Simulation summary

According to SOGGA, orthorhombic IrAlS (Pmn2₁) has a unit cell volume (Z = 2) of 94.63 Å³.
According to DFT-r2SCAN, triclinic Cu₂₃Ag₁₇ (P1) has a unit cell volume (40 atoms) of 561.2 Å³.
At the DFT-r2SCAN level, In2Zr6P3Se6 (P63/m) shows a unit cell volume of 802.1 Å³, a number of formula units Z of 2 and a volume per atom of 23.59 Å³.
According to DFT-r2SCAN, hexagonal Nb₃Te₄ (P6₃/m) has a unit cell volume (Z = 2) of 370.8 Å³.